With DFT (r2SCAN), we obtain for C13H9N2O3ReS (P-1) a band gap Eg neglecting spin-orbit coupling (r2SCAN) of 1.76 eV.
With DFT (r2SCAN), we obtain for C12H20O4 (P21) a band gap Eg neglecting spin-orbit coupling (r2SCAN) of 5.50 eV.
Calculations on TlScIn2Br6 (R-3) with DFT (r2SCAN) yield a band gap Eg neglecting spin-orbit coupling (r2SCAN) of 2.77 eV.
Calculations on C7H18Br2N4OPdS (P-1) with DFT (r2SCAN) yield a band gap Eg neglecting spin-orbit coupling (r2SCAN) of 3.18 eV.
With DFT (r2SCAN), we obtain for RbCuCl4 (C2/c) a band gap Eg neglecting spin-orbit coupling (r2SCAN) of 0.88 eV.
Calculations on Cs3Tl(SeO4)2 (P-3m1) with DFT (r2SCAN) yield a band gap Eg neglecting spin-orbit coupling (r2SCAN) of 4.11 eV.
With DFT (r2SCAN), we obtain for CsZnScF6 (Imma) a band gap Eg neglecting spin-orbit coupling (r2SCAN) of 5.60 eV.
Calculations on LiLaCe2N4 (Cmcm) with DFT (r2SCAN) yield a band gap Eg neglecting spin-orbit coupling (r2SCAN) of 1.10 eV.
With DFT (r2SCAN), we obtain for C8H16N4S2 (P-1) a band gap Eg neglecting spin-orbit coupling (r2SCAN) of 1.62 eV.
With DFT (r2SCAN), we obtain for CsHf2(PO4)3 (R-3c) a band gap Eg neglecting spin-orbit coupling (r2SCAN) of 5.89 eV.
Calculations on CoPSe (Pbca) with DFT (r2SCAN) yield a band gap Eg neglecting spin-orbit coupling (r2SCAN) of 0.86 eV.
With DFT (r2SCAN), we obtain for WMoTe2Se2 (P-6m2) a band gap Eg neglecting spin-orbit coupling (r2SCAN) of 0.76 eV.